GeSi2O6 in C222 by LDA -> cell volume (18 atoms) 258.9 Å³
Co3S4 in Fd-3m by PBE -> cell volume 801.2 Å³, number of atoms in the cell 56
Ga5P2As3 in Imm2 by r²SCAN -> cell volume 433.9 Å³, number of atoms in the cell 20
Li2CuVS4 in I-4 by r2SCAN+rVV10 -> cell volume (Z = 2) 306.6 Å³, volume per atom 19.16 Å³
NbVO4 in Pmc21 by HSEsol -> cell volume (Z = 2) 143.4 Å³
Mg2SiO4 in I-42d by PBEsol -> cell volume (28 atoms) 308.1 Å³
Sc3ZnN in Pm-3m by HSE06 -> cell volume (Z = 1) 84.75 Å³
parakeldyshite (Na2ZrSi2O7) in P-1 by r²SCAN -> cell volume 298.3 Å³, number of atoms in the cell 24, volume per atom 12.43 Å³
La4SnS3 in I4/mmm by OFR2 (remark: doubtful: the cell isn't fully relaxed) -> cell volume 436.3 Å³, number of atoms in the cell 16, volume per atom 27.27 Å³
GdSi in Pnma by PBEsol -> cell volume 172.2 Å³, number of atoms in the cell 8, volume per atom 21.53 Å³
SrAl2 in I41/amd by HSE06 -> cell volume (12 atoms) 329.4 Å³
Co2AgAl in P-6m2 by LDA -> cell volume 49.40 Å³, number of formula units Z 1, volume per atom 12.35 Å³
ordered K0.4Na0.6Br in C2/m by r²SCAN -> cell volume (20 atoms) 614.6 Å³, volume per atom 30.73 Å³
AlVO4 in F-43m by PET-OMat-S+D3(BJ) (machine-learned potential) -> cell volume (Z = 4) 519.4 Å³
Ba4PdBi in C2/c by r²SCAN -> cell volume 1141 Å³, number of atoms in the cell 24, volume per atom 47.56 Å³
LaPdGaN in P4/nmm by r2SCAN+SOC -> cell volume (Z = 2) 140.6 Å³
BaSrIrO4 in Cmcm by SevenNet-l3i5 (machine-learned potential) -> cell volume (28 atoms) 423.7 Å³
NaSb(PO4)2 in C2/m by r2SCAN+rVV10 -> cell volume (24 atoms) 294.7 Å³
Pd6Sn2B in Fm-3m by r²SCAN -> cell volume (36 atoms) 553.0 Å³
HfAg4Au4 in Cm by MACE-MPA-0 (machine-learned potential) -> cell volume (18 atoms) 328.4 Å³
ZrGeTe4 in Cmc21 by HSE06 -> cell volume (24 atoms) 760.3 Å³
Ga5AlP6 in P3m1 by GFN1-xTB (tight binding) -> cell volume 267.8 Å³, number of formula units Z 1
PtPd in I41/amd by EAM (force field) -> cell volume (Z = 4) 117.8 Å³
KLi6AsSe2 in P4/nmm by r²SCAN -> cell volume (Z = 2) 367.4 Å³